r²SCAN gives CoIn7Ga8Al16O48 (space group C2) (remark: the magnetic order is undecided) a magnetic moment of 0.1 μ_B/atom.

r2SCAN+D3(BJ)-ATM predicts that NiAs-type magnesium telluride has a calculated maximum gap around the Fermi energy of 1.399 eV and a calculated highest occupied to lowest unoccupied eigenvalue gap of 1.399 eV. As measured, MgTe (phase not stated) has a band gap of 3.49 eV.

r2SCAN+U and HSE06 gives CaCoTeO6 (space group C2) (remark: signs depend on the cell's orientation) a piezoelectric matrix element e14 (stress-charge form) of 0.05 C/m², a piezoelectric matrix element e16 (stress-charge form) of -0.37 C/m², a piezoelectric matrix element e21 (stress-charge form) of -0.23 C/m², a piezoelectric matrix element e22 (stress-charge form) of 0.37 C/m², a piezoelectric matrix element e23 (stress-charge form) of 0.02 C/m² and a piezoelectric matrix element e25 (stress-charge form) of 0.01 C/m².

r2SCAN with HSE06 band edges predicts that Al incorporated on the Ge sublattice (Al_{Ge}) in BaGeTeO6 (space group P312) (remark: further charges may be stable) has an emission FWHM at 300 K for electron capture in charge state 0 of 0.84 eV.

r²SCAN gives AlN (space group P42/mnm) (+3% uniaxial strain along [110], other dimensions held) an average nearest-neighbor distance ⟨dNN⟩ of 1.878 Å, a shortest bond length from N to its first coordination sphere of 1.870 Å and a first-shell N bond distance (max.) of 1.932 Å.

r2SCAN+rVV10 shifted to the HSE06 gap gives NaInSeS (space group I212121) a refractive index in the long-wavelength limit of 2.18, an electronic contribution to the dielectric constant of 4.76, a n at 589 nm of 2.31, a Δn (long-wavelength limit) of 0.078, a birefringence at 589 nm of 0.066 and a threshold energy for direct absorption of 1 per micrometer of 2.76 eV.

r²SCAN predicts that Sr2Ir3O9 (space group I23) (remark: metallic, and in good metals electrons carry most of the heat) has a B/G ratio of 1.67, a longitudinal sound velocity of 4.88 km s⁻¹, a shear wave velocity of 2.81 km s⁻¹, a mean acoustic wave velocity of 3.12 km s⁻¹, a Debye characteristic temperature of 388 K and a minimum lattice thermal conductivity of 1.0 W/(m K).

HISS predicts that Ga4AlAs3N2 (space group C2) (under 8 GPa) has a cell volume per atom of 16 Å³ per atom.

r2SCAN+rVV10 with HSE06 band edges gives R-3m TlBiS2(10-11) on P42/mnm SnO2(100) an Ev(TlBiS2) - Ev(SnO2) of 2.96 eV.

r2SCAN+rVV10 predicts that Pnnm NiSb2(010) on I41/amd TiO2(101) has a shortest interfacial contact distance of 3.12 Å and an interface dipole barrier of -0.69 eV.

r²SCAN gives ordered Na0.5Li0.5YS2 (space group Imma) a conduction-band effective mass of 0.52 m0.

r²SCAN gives monoclinic yttrium oxytungstate an energy above hull (E_hull) of 0.0 meV per atom, a cohesive energy Ec of 7.02 eV/atom, a calculated density of 6.79 g/cm3 and an energy of formation including the spin-orbit interaction of -3.315 eV/atom. Experimentally, Y2WO6 (P2/c) has a formation enthalpy of -2929 kJ/mol, or -3.373 eV/atom. Experimentally, Y2WO6 (P21/m) has a density of 6630 kg/m³.

r²SCAN predicts that Ag3BiTe4 (space group I-42m) has an electronic density of states near the Fermi level (within about 0.2 eV) of 0.551 states/eV per atom.

r²SCAN predicts that Hf2Pt3Ag (space group P4mm) has a cell volume per atom of 17 Å³ per atom.

r²SCAN gives ordered CuIn0.5Ga0.5S2(101) (space group I-4) (Cu termination above S, from the bulk band edges) a valence band maximum below the vacuum level of 5.2 eV.

r²SCAN predicts that KLa(NH2)4 (space group C2/c) has a shortest N–H distance of 1.02 Å, a shortest La–N distance of 2.49 Å and a shortest K–N distance of 2.89 Å.